Simulation summary

When Ca2CuAu7 (P-4m2) is calculated with r2SCAN meta-GGA, the states at the Fermi level per eV per atom of its element (Ca 3d) is 0.38, the states at the Fermi level per eV per atom of its element (Cu 3d) is 0.15 and the states at the Fermi level per eV per atom of its element (Au 5d) is 0.094.
We ran r2SCAN meta-GGA on Sr₂MgPt₄Sn₃ (P4̄m2) and found that its states at the Fermi level per eV per atom of its element (Sr 4d) is 0.48, its states at the Fermi level per eV per atom of its element (Pt 5d) is 0.31, its states at the Fermi level per eV per atom of its element (Sn 5s) is 0.053 and its states at the Fermi level per eV per atom of its element (Sn 5p) is 0.63.
We ran r2SCAN meta-GGA on Zr3Ni6Si2 (Im-3m) and found that its states at the Fermi level per eV per atom of its element (Zr 4d) is 0.88, its states at the Fermi level per eV per atom of its element (Ni 3d) is 0.71 and its states at the Fermi level per eV per atom of its element (Si 3p) is 0.53.
We ran r2SCAN meta-GGA on CoPtZn₂ (Fm3̄m) and found that its states at the Fermi level per eV per atom of its element (Co 3d) is 0.38, its states at the Fermi level per eV per atom of its element (Pt 5d) is 0.13 and its states at the Fermi level per eV per atom of its element (Zn 3d) is 0.011.